1. As2Ni4Y (P42/mnm): PBE cell volume V 199.1 Å³, number of formula units Z 2, volume per atom 14.22 Å³
2. CI3La6N (C2): r2SCAN+rVV10 unit cell volume (22 atoms) 637.8 Å³, volume per atom 28.99 Å³
3. AlInP2 (Pmc21): LDA unit cell volume 178.5 Å³, number of formula units Z 2
4. LiO6RbTa2 (Amm2): SevenNet-0 (machine-learned potential) cell volume 262.5 Å³, number of formula units Z 2
5. Sc4RuAg2Ga (R-3m): r2SCAN unit cell volume (hexagonal axes, Z = 3) 449.4 Å³
6. CaCs2S4Zn2 (C2/m): r2SCAN+rVV10 volume of the conventional unit cell 469.1 Å³, number of formula units Z 2
7. tetragonal perovskite HfO3Sr: SevenNet-l3i5 (machine-learned potential) unit cell volume (20 atoms) 278.4 Å³, volume per atom 13.92 Å³
8. AsCd2Cl (P-6m2): PBEsol unit cell volume (4 atoms) 93.78 Å³
9. MgFe2O4 (Imma): r2SCAN+D4 unit cell volume 288.7 Å³, number of formula units Z 4
10. In3Ni5 (Cmmm): PBEsol cell volume V (16 atoms) 219.9 Å³, volume per atom 13.74 Å³
11. Ag23F48InKNi7 (P-1): r2SCAN+U unit cell volume (80 atoms) 1094 Å³, volume per atom 13.67 Å³
12. Ca2La2AlGaS8 (Pm): HSE06 cell volume 330.0 Å³, number of formula units Z 1
13. BCuSSe (Cc): PBEsol+U unit cell volume 245.4 Å³, number of atoms in the cell 16, volume per atom 15.34 Å³
14. CuO8W2Y (P2/c): r2SCAN+rVV10 unit cell volume 286.8 Å³, number of atoms in the cell 24
15. Ag2MgSn (P4/mmm): SevenNet-l3i5 (machine-learned potential) volume of the conventional unit cell 81.06 Å³, number of atoms in the cell 4
16. NbPtS2Se2 (P3m1): r2SCAN+rVV10 unit cell volume 125.3 Å³, number of formula units Z 1